* Y3Ag2 in Pbam, No. 55: r2SCAN formation energy from the elements -0.23 eV per atom
* 4H-silicon carbide, carbon-site sulfur complexed with a nitrogen interstitial defect (S(C)–N(i)): r2SCAN (remark: N_i can rearrange into a lower defect) binding energy of the complex for (S(C)-N(i))^{•} from S(C)^{••} + N(i)′ (positive = bound) 1.14 eV, binding energy of the complex for (S(C)-N(i))′ from S(C)^{×} + N(i)′ (positive = bound) 0.81 eV
* Ga3Cr/a-HfSiO4 gate stack: r2SCAN (remark: a learned potential made the glass; this method failed a lab check: effective work function on HfO₂) effective work function (EWF) 4.19 eV
* Rb5Pu2O8(O2)2 in P-1, No. 2: r2SCAN distance to the convex hull 67 meV/atom, cohesive energy per atom 4.23 eV per atom, mass per unit volume 4.39 g/cm^3, SOC-corrected formation energy -1.948 eV per atom